DFT results

* Cs3MnCl5 (#140): DFT (PBE) conventional cell volume 1340 Å³, number of atoms in the cell 36
* SnVF5 (#71): r²SCAN+U volume of the unit cell (Z = 2) 227.1 Å³, volume per atom 16.22 Å³
* Au6In2SnSb (#187): DFT (PBEsol) volume of the conventional unit cell (10 atoms) 214.0 Å³
* LuCuO2 (#194): AM05 unit-cell volume 115.5 Å³, number of formula units Z 2, volume per atom 14.44 Å³
* InBeAs (#194): DFT (PBEsol) cell volume V 119.5 Å³, number of formula units Z 2, volume per atom 19.92 Å³
* CaTaNO2 (#140): r²SCAN+D3(BJ) volume of the conventional unit cell 240.6 Å³, number of formula units Z 4
* In2Ga3Sb5 (#160): DFT (PBEsol) cell volume V (hexagonal axes) 929.9 Å³, number of formula units Z 3, volume per atom 31.00 Å³
* Pd5SnTe2 (I4/mmm): r²SCAN+D3(BJ) cell volume (Z = 2) 313.9 Å³
* Pd3In2S2 (R-3m): PET-OMAD-S (machine-learned potential) conventional cell volume (hexagonal axes) 385.7 Å³, number of formula units Z 3
* MgCdZn2S4 (#8): DFT (PBEsol) unit cell volume 341.8 Å³, number of formula units Z 2
* CrTiN2 (R-3m): DFT (PBE) volume of the conventional unit cell (hexagonal axes, 12 atoms) 110.0 Å³
* ThSn3N (#129): r²SCAN+rVV10 volume of the unit cell 248.7 Å³, number of formula units Z 2
* Zn6Se3TeS2 (#3): PET-OMat-S (machine-learned potential) unit cell volume 252.7 Å³, number of atoms in the cell 12
* In3Al2P5 (#12): PET-OMat-S (machine-learned potential) unit cell volume 382.9 Å³, number of formula units Z 2
* In2TeS (#166): PET-MAD-S 1.6 (machine-learned potential) volume of the conventional unit cell (hexagonal axes) 315.6 Å³, number of formula units Z 3
* TiNbC2 (#123): DFT-LDA unit cell volume 41.29 Å³, number of atoms in the cell 4, volume per atom 10.32 Å³
* AsCrF6 (#148): DFT (r2SCAN) volume of the conventional unit cell (hexagonal axes, 24 atoms) 311.7 Å³, volume per atom 12.99 Å³
* Ba2TiSi2O8 (P4bm): DFT-LDA cell volume V 366.1 Å³, number of atoms in the cell 26
* In2PAs (#122): r²SCAN+D4 unit-cell volume (16 atoms) 428.9 Å³, volume per atom 26.81 Å³
* LiCl (F-43m): DFT (r2SCAN) unit cell volume (Z = 4) 163.4 Å³
* CsKO (#63): DFT (r2SCAN) unit-cell volume (12 atoms) 305.2 Å³, volume per atom 25.43 Å³
* SrHfIrAl (F-43m): SCAN cell volume V 299.0 Å³, number of formula units Z 4
* corundum-type In2S3: DFT (PBE) cell volume V (hexagonal axes, Z = 6) 684.1 Å³
* W3ReS2Se6 (#156): GFN1-xTB (tight binding) (remark: doubtful: it relaxed to a cell whose proportions differ from the given one's by over 8%) volume of the unit cell (12 atoms) 220.8 Å³
* LaLuSe3 (Pnma): MACE-MPA-0+D3(BJ) (machine-learned potential) unit-cell volume (Z = 4) 528.5 Å³
* Lu2CoNi3 (R-3m): PET-OMat-S (machine-learned potential) volume of the conventional unit cell (hexagonal axes) 261.8 Å³, number of formula units Z 3
* NaScGeS4 (#62): r²SCAN+rVV10 volume of the unit cell 614.6 Å³, number of atoms in the cell 28
* ScY2Ga2N5 (#160): r²SCAN+D3(BJ) cell volume (hexagonal axes, 30 atoms) 435.2 Å³
* RaAu2 (#141): DFT (r2SCAN) volume of the conventional unit cell 366.7 Å³, number of atoms in the cell 12
* Pd4SiGe3 (#107): DFT (PBE) volume of the unit cell (16 atoms) 251.9 Å³
* CuSn2As2 (#166): DFT (r2SCAN) unit-cell volume (hexagonal axes) 339.9 Å³, number of formula units Z 3
* LaGaSi (#12): DFT (PBEsol) unit cell volume (Z = 4) 256.2 Å³, volume per atom 21.35 Å³